Calculated properties

When MgBaTe2 [I-42d, No. 122] is calculated with HSE, the formation energy is -1.43 eV/atom. We ran r²SCAN on BaPdAg2In [Imm2] and found that its elastic constant (C11) is 70.4 GPa, its elastic constant (C12) is 35.4 GPa, its elastic constant (C13) is 58.1 GPa, its elastic constant (C22) is 72.0 GPa, its elastic constant (C23) is 55.3 GPa and its elastic constant (C33) is 84.2 GPa. We ran r²SCAN on FeNbSb(111) [F-43m, No. 216] (Sb termination above Fe and, on the other side, Nb termination above Fe) and found that its mean surface energy is 2.06 J/m² and its mean tensile surface stress averaged over directions is 2.0 N/m. When a terbium nitride (100) (Fm-3m)/silicon(100) (Fd-3m) stack is calculated with r2SCAN+rVV10, the work of separation is 1.40 J/m², the shortest distance across is 1.81 Å and the interface dipole is -2.25 eV. We ran r2SCAN+rVV10 on IrLi2Sb [F-43m, No. 216] and found that its least plasma energy over polarisations is 6.52 eV, its ratio of the second-greatest to the greatest of the three principal plasma energies is 1, its share of sunlight that a flat surface absorbs is 33 %, its transmittance of daylight through a film 10 nm thick is 40 %, its plasmonic quality −ε1/ε2 at 633 nm is 0.23 and its reflectance at 633 nm is 44 %. We ran r²SCAN on Ta2Pr2O7Cl2(40-1) [C2/m, No. 12] (Cl termination above O, from the bulk band edges) (remark: 4f levels left out) and found that its surface electron affinity is 3.71 eV. We ran r2SCAN shifted to the HSE06 gap on ye'elimite (Ca4Al6O16S) [I-43m, No. 217] and found that its onset of direct absorption at 10 per μm is 7.69 eV, its direct absorption at 589 nm is 0.00 per μm and its efficiency of an ideal solar cell 0.5 μm thick by direct absorption is 0.0 %. We ran HSE06 with r2SCAN's spin-orbit shift on Sb2Te2Se on GeS and found that its calculated lower sheet's gap is 2.38 eV and its calculated upper sheet's gap is 0.762 eV.